[DFT-r2SCAN] RhPdAg4 (No. 47): cell volume (6 atoms) = 97.35 Å³